First-principles data

| formula | symmetry | case | functional | remark | result |
|---|---|---|---|---|---|
| glassy silicon aluminum germanium oxide (Si0.73Al0.17Ge0.1O1.915) | - | - | r²SCAN+rVV10 | a learned potential made the glass; the cells have voids | volumetric mass density 2.43 g/cc |
| tetragonal ordered CaIn0.75Al0.25 | P4/mmm | - | DFT (r2SCAN) | - | shear modulus 23.0 GPa; E-modulus 57.4 GPa; Poisson's coefficient ν 0.25; crystal density 3.99 g/cc; incompressibility K 38.2 GPa; universal anisotropy factor AU 3.6 |
| triclinic Ti(IO3)4 (titanium(IV) iodate) | P-1 | conduction electrons | r²SCAN + SOC | - | peak τ-scaled power factor σS²/τ at room temperature 6.0 ×10¹⁰ W/(m K² s); peak τ-scaled power factor σS²/τ at 600 K 15 ×10¹⁰ W/(m K² s); peak τ-scaled power factor σS²/τ at 900 K 19 ×10¹⁰ W/(m K² s) |
| chromium(110) deposited on zirconium silicate (101) | - | - | r²SCAN+rVV10 | - | film–substrate separation 1.95 Å |
| monoclinic La2N2S | C2/c | - | r²SCAN shifted to the HSE06 gap | - | refractive index in the long-wavelength limit 2.82; clamped-ion dielectric permittivity ε(∞) 7.94; optical constant n at 589 nm 3.13; long-wavelength refractive-index anisotropy 0.145; birefringence value (Δn) at λ = 589 nm 0.226; direct absorption edge (α = 1 μm⁻¹) 1.45 eV |
| AlZrO2N | P63/mmc | - | hybrid DFT (HSE06) | - | theoretical smallest direct gap 3.57 eV; theoretical SOC-corrected band gap 3.55 eV; crystal density 5.08 g/cc; energy relative to competing phases 199 meV/atom |
| Sr3TiO5 | I4/mcm | electrons | r²SCAN + SOC | - | peak τ-scaled power factor σS²/τ at room temperature 10 ×10¹⁰ W/(m K² s); peak τ-scaled power factor σS²/τ at 600 K 23 ×10¹⁰ W/(m K² s); peak τ-scaled power factor σS²/τ at 900 K 29 ×10¹⁰ W/(m K² s) |
| monoclinic ordered PbCd0.5Zn0.5Se2 | Pm | - | BLYP | - | effective mass of electrons 0.53 m0 |